Calculated properties

Rb2YScSe4 in P2/m, No. 10 / hybrid DFT (HSE06) / mean separation ⟨d⟩ between selenium and its 3 closest neighbors: 2.820 angstrom